When triclinic C8H9NO9Zn in P-1, triclinic is calculated with r2SCAN+rVV10, the K_0 is 28 GPa.